compound & symmetry & case & method & electronic heat capacity coefficient γ [mJ/(mol K²)] \\
\hline
Cr12Fe2Ru & I4/m & - & PBEsol+DMFT & 74.43 \\
(10-10) Al₂MoTi₃ surface & P-3m1 & 3.9 Å thin film & PBEsol+DMFT & 27.882 \\